Simulation summary

With LDA, we obtain for trigonal CuNiCo [#156] (remark: doubtful: it includes the strain energy of another functional's geometry) a total energy with respect to the P4/nmm structure of 52.74 meV per atom.